Simulation summary

Crystal & Space group & Case & Functional & Heat of solution of O on C's site [eV] & Heat of solution of O on C's site at saturation [eV] & Change of volume by one atom of O on C's site [Å³] \\
\hline
C4Th3Y & R-3m, no. 166 & dilute solid solution of oxygen & r2SCAN & -7.45 & -0.88 & -0.7 \\